With rev-vdW-DF2, we obtain for trigonal InAl$_{5}$N$_{5}$Sb in P3m1, no. 156 a unit cell volume (Z = 1) of 162.6 Å³. Calculations on CaC2 in I4/mmm with HSE06 hybrid DFT yield a volume of the unit cell (6 atoms) of 95.94 Å³. With DFT-LDA, we obtain for monoclinic BaZnH$_{2}$O$_{2}$At$_{2}$ in Cm, no. 8 a volume of the conventional unit cell of 350.9 Å³, a number of atoms in the cell of 16 and a volume per atom of 21.93 Å³. With r2SCAN meta-GGA, we obtain for triclinic PdAu$_{4}$Sn in P-1, no. 2 a unit cell volume of 107.3 Å³ and a number of atoms in the cell of 6.